Task: estimate the r2SCAN+U result for TiGeMoO₆ [P-31c] (at T = 600 K).
Answer: cubic-to-harmonic force ratio in percent at classical thermal displacements 18, 100 × τ_4ph⁻¹/τ_total⁻¹ for heat-carrying modes 8 and percentage contribution of tunneling to thermal conductivity 22

Q: What does PBEsol on HSE06 bands with spin–orbit coupling give for NiAs-type MgSe?
A: The hole mobility within the (001) plane at 300 K is 24.41 cm² V⁻¹ s⁻¹, the 300 K hole mobility along the crystallographic c axis is 10.37 cm² V⁻¹ s⁻¹, the average μ_h in the strain plane at 300 K is 24.41 cm² V⁻¹ s⁻¹ and the μ_h,⊥ (⊥ to strained plane, T = 300 K) is 10.37 cm² V⁻¹ s⁻¹.